[r²SCAN with spin–orbit coupling] Co₅TiSc₂Si₂ in P4/mbm: spin part of the magnetisation = 0.26 T
[r²SCAN with spin–orbit coupling] Ir₁₂Rh₃Ni in P4/mmm: spin part of the magnetisation = 0.11 T
[r²SCAN with spin–orbit coupling] Pd₅Ni in R32: spin part of the magnetisation = 0.36 T
[r²SCAN with spin–orbit coupling] Co₄Fe₃Ge₂ in P-3m1: spin part of the magnetisation = 1.62 T
[r²SCAN with spin–orbit coupling] CrFeF₆ in R-3: spin part of the magnetisation = 0.24 T
[r²SCAN with spin–orbit coupling] Co4Si in I4/m: spin part of the magnetisation = 1.38 T
[r²SCAN with spin–orbit coupling] Co₂VTi₃ in P4/mmm: spin part of the magnetisation = 0.07 T
[r²SCAN with spin–orbit coupling] AlGaNi₄Mn₂ in P4/mmm: spin part of the magnetisation = 1.17 T
[r²SCAN with spin–orbit coupling] AlPtRhNi in I-4m2: spin part of the magnetisation = 0.32 T